Simulation summary

We ran r²SCAN on Sc4BiPTe2 (P2/m) and found that its N_3d(EF) of Sc in states/(eV·Sc atom) is 0.90, its N_6s(EF) of Bi in states/(eV·Bi atom) is 0.005, its N_6p(EF) of Bi in states/(eV·Bi atom) is 0.081, its N_3p(EF) of P in states/(eV·P atom) is 0.044, its N_5s(EF) of Te in states/(eV·Te atom) is 0.004 and its N_5p(EF) of Te in states/(eV·Te atom) is 0.082.
We ran r²SCAN on intermetallic YPt₄Ga₂ (P4₂/mnm) and found that its N_4d(EF) of Y in states/(eV·Y atom) is 0.40, its N_5d(EF) of Pt in states/(eV·Pt atom) is 0.25, its N_4s(EF) of Ga in states/(eV·Ga atom) is 0.052 and its N_4p(EF) of Ga in states/(eV·Ga atom) is 0.25.
When TaIr3Ga2 (P4/mmm) is calculated with r²SCAN, the N_5d(EF) of Ta in states/(eV·Ta atom) is 0.66, the N_5d(EF) of Ir in states/(eV·Ir atom) is 0.22, the N_4s(EF) of Ga in states/(eV·Ga atom) is 0.017 and the N_4p(EF) of Ga in states/(eV·Ga atom) is 0.068.
We ran r²SCAN on ZrTaIr6 (P4/mmm) and found that its N_4d(EF) of Zr in states/(eV·Zr atom) is 0.14, its N_5d(EF) of Ta in states/(eV·Ta atom) is 0.20 and its N_5d(EF) of Ir in states/(eV·Ir atom) is 0.45.
When intermetallic Hf₄NbIn₃ (P4/mmm) is calculated with r²SCAN, the N_5d(EF) of Hf in states/(eV·Hf atom) is 0.68, the N_4d(EF) of Nb in states/(eV·Nb atom) is 0.63, the N_5s(EF) of In in states/(eV·In atom) is 0.037 and the N_5p(EF) of In in states/(eV·In atom) is 0.20.
When ordered Hf₀.₅Zr₀.₅Nb₂ (F-43m) is calculated with r²SCAN, the N_5d(EF) of Hf in states/(eV·Hf atom) is 1.96, the N_4d(EF) of Zr in states/(eV·Zr atom) is 1.90 and the N_4d(EF) of Nb in states/(eV·Nb atom) is 1.39.
When intermetallic PdAu₆ (R-3m) is calculated with r²SCAN, the N_4d(EF) of Pd in states/(eV·Pd atom) is 0.34 and the N_5d(EF) of Au in states/(eV·Au atom) is 0.080.
When AgCu₂SiSe₄ (I-42m) is calculated with r²SCAN, the N_4d(EF) of Ag in states/(eV·Ag atom) is 0.45, the N_3d(EF) of Cu in states/(eV·Cu atom) is 1.04, the N_3p(EF) of Si in states/(eV·Si atom) is 0.056 and the N_4p(EF) of Se in states/(eV·Se atom) is 1.02.
When palladium copper boride (Pd₃Cu₃B) (Fd-3m) is calculated with r²SCAN, the N_4d(EF) of Pd in states/(eV·Pd atom) is 0.16, the N_3d(EF) of Cu in states/(eV·Cu atom) is 0.093 and the N_2p(EF) of B in states/(eV·B atom) is 0.27.
When ScCuGa (Pnma) is calculated with r²SCAN, the N_3d(EF) of Sc in states/(eV·Sc atom) is 0.66, the N_3d(EF) of Cu in states/(eV·Cu atom) is 0.11, the N_4s(EF) of Ga in states/(eV·Ga atom) is 0.014 and the N_4p(EF) of Ga in states/(eV·Ga atom) is 0.38.
We ran r²SCAN on titanium gold antimonide (Ti₁₀AuSb₅) (I422) and found that its N_3d(EF) of Ti in states/(eV·Ti atom) is 0.92, its N_5d(EF) of Au in states/(eV·Au atom) is 0.13, its N_5s(EF) of Sb in states/(eV·Sb atom) is 0.008 and its N_5p(EF) of Sb in states/(eV·Sb atom) is 0.061.
We ran r²SCAN on Sc₃GaCN (P-3m1) and found that its N_3d(EF) of Sc in states/(eV·Sc atom) is 0.41, its N_4s(EF) of Ga in states/(eV·Ga atom) is 0.078, its N_4p(EF) of Ga in states/(eV·Ga atom) is 0.56, its N_2p(EF) of C in states/(eV·C atom) is 0.64 and its N_2p(EF) of N in states/(eV·N atom) is 0.028.
When intermetallic V₄CrRu₅ (P4/mmm) is calculated with r²SCAN, the N_3d(EF) of V in states/(eV·V atom) is 1.11, the N_3d(EF) of Cr in states/(eV·Cr atom) is 0.87 and the N_4d(EF) of Ru in states/(eV·Ru atom) is 0.48.
We ran r²SCAN on Mg14ZnSb (P-6m2) and found that its N_3d(EF) of Zn in states/(eV·Zn atom) is 0.005, its N_5s(EF) of Sb in states/(eV·Sb atom) is 0.014 and its N_5p(EF) of Sb in states/(eV·Sb atom) is 0.33.
When intermetallic MgCu₅ (R32) is calculated with r²SCAN, the N_3d(EF) of Cu in states/(eV·Cu atom) is 0.084.
We ran r2SCAN+rVV10 on barium gold arsenide (Ba₃Au₃As₂) (Cmcm) and found that its N_5d(EF) of Ba in states/(eV·Ba atom) is 0.27, its N_5d(EF) of Au in states/(eV·Au atom) is 0.044, its N_4s(EF) of As in states/(eV·As atom) is 0.013 and its N_4p(EF) of As in states/(eV·As atom) is 0.30.
When La6ZnSb2 (P-62m) is calculated with r2SCAN+rVV10, the N_5d(EF) of La in states/(eV·La atom) is 0.64, the N_4f(EF) of La in states/(eV·La atom) is 0.070, the N_3d(EF) of Zn in states/(eV·Zn atom) is 0.015, the N_5s(EF) of Sb in states/(eV·Sb atom) is 0.007 and the N_5p(EF) of Sb in states/(eV·Sb atom) is 0.15.
We ran r²SCAN on lanthanum iridium copper germanide (La₂Ir₄CuGe₃) (P-4m2) and found that its N_5d(EF) of La in states/(eV·La atom) is 0.57, its N_4f(EF) of La in states/(eV·La atom) is 0.090, its N_5d(EF) of Ir in states/(eV·Ir atom) is 0.42, its N_3d(EF) of Cu in states/(eV·Cu atom) is 0.17, its N_4s(EF) of Ge in states/(eV·Ge atom) is 0.056 and its N_4p(EF) of Ge in states/(eV·Ge atom) is 0.37.
We ran r²SCAN on Ag2Au (Immm) and found that its N_4d(EF) of Ag in states/(eV·Ag atom) is 0.039 and its N_5d(EF) of Au in states/(eV·Au atom) is 0.062.
We ran r²SCAN on Mg2Ru5SiP2 (P4/mbm) and found that its N_4d(EF) of Ru in states/(eV·Ru atom) is 0.70, its N_3p(EF) of Si in states/(eV·Si atom) is 0.10 and its N_3p(EF) of P in states/(eV·P atom) is 0.090.
We ran r²SCAN on lanthanum nickel silicide (LaNi₆Si₄) (P-6m2) and found that its N_5d(EF) of La in states/(eV·La atom) is 0.67, its N_4f(EF) of La in states/(eV·La atom) is 0.061, its N_3d(EF) of Ni in states/(eV·Ni atom) is 0.56 and its N_3p(EF) of Si in states/(eV·Si atom) is 0.31.
We ran r²SCAN on intermetallic MgCo₂Ga (P4/mmm) and found that its N_3d(EF) of Co in states/(eV·Co atom) is 0.73, its N_4s(EF) of Ga in states/(eV·Ga atom) is 0.016 and its N_4p(EF) of Ga in states/(eV·Ga atom) is 0.17.
We ran r²SCAN on La₂Cr₂Ge₂N (C2/m) and found that its N_5d(EF) of La in states/(eV·La atom) is 0.19, its N_4f(EF) of La in states/(eV·La atom) is 0.042, its N_3d(EF) of Cr in states/(eV·Cr atom) is 0.41, its N_4s(EF) of Ge in states/(eV·Ge atom) is 0.012, its N_4p(EF) of Ge in states/(eV·Ge atom) is 0.16 and its N_2p(EF) of N in states/(eV·N atom) is 0.073.
We ran r²SCAN on La2Co3 (Immm) and found that its N_5d(EF) of La in states/(eV·La atom) is 0.47, its N_4f(EF) of La in states/(eV·La atom) is 0.061 and its N_3d(EF) of Co in states/(eV·Co atom) is 0.44.